At the r2SCAN and r2SCAN+rVV10 level, WSe2 [P-6m2] (remark: signs depend on the cell's orientation) shows an electrons' part of the Pockels coefficient (r22) of -0.19 pm/V.
According to r2SCAN meta-GGA, LaSi3N5 [P212121] (remark: signs depend on the cell's orientation) has an electrons' part of the Pockels coefficient (r41) of 0.48 pm/V, an electrons' part of the Pockels coefficient (r52) of 0.47 pm/V and an electrons' part of the Pockels coefficient (r63) of 0.47 pm/V.
At the r2SCAN meta-GGA level, Sr6Y2Al4O15 [C2] (remark: signs depend on the cell's orientation) shows an electrons' part of the Pockels coefficient (r22) of 0.21 pm/V, an electrons' part of the Pockels coefficient (r41) of 0.00 pm/V, an electrons' part of the Pockels coefficient (r32) of -0.08 pm/V, an electrons' part of the Pockels coefficient (r61) of 0.01 pm/V, an electrons' part of the Pockels coefficient (r12) of 0.01 pm/V and an electrons' part of the Pockels coefficient (r52) of 0.00 pm/V.
According to r2SCAN meta-GGA, β-VLi3O4 (remark: signs depend on the cell's orientation) has an electrons' part of the Pockels coefficient (r13) of -0.68 pm/V, an electrons' part of the Pockels coefficient (r51) of -0.67 pm/V, an electrons' part of the Pockels coefficient (r42) of -0.63 pm/V, an electrons' part of the Pockels coefficient (r33) of 0.88 pm/V and an electrons' part of the Pockels coefficient (r23) of -0.66 pm/V.